- tin monophosphide (space group P-3m1): rev-vdW-DF2 volume of the conventional unit cell 101.7 Å³, number of atoms in the cell 4
- Ni5Ag intermetallic (space group P4/mmm): PET-OMat-S (machine-learned potential) unit cell volume (Z = 1) 71.50 Å³, volume per atom 11.92 Å³
- scandium rhodium telluride (ScRhTe) (space group F-43m): r2SCAN+rVV10 unit cell volume (Z = 4) 244.7 Å³
- Cd4AsSe2I (space group I-4): HSE06 cell volume V 501.5 Å³, number of formula units Z 2
- Au4Cu4In (space group I4/m): r2SCAN unit-cell volume 280.3 Å³, number of formula units Z 2, volume per atom 15.57 Å³
- millerite (nickel sulphide): PBEsol unit cell volume (hexagonal axes) 237.4 Å³, number of atoms in the cell 18, volume per atom 13.19 Å³
- Co3RuNi4Si4 (space group Pm): r2SCAN conventional cell volume 132.6 Å³, number of atoms in the cell 12, volume per atom 11.05 Å³
- C6H18N8O6S2 (space group P-1): r2SCAN+rVV10 unit cell volume 353.6 Å³, number of atoms in the cell 40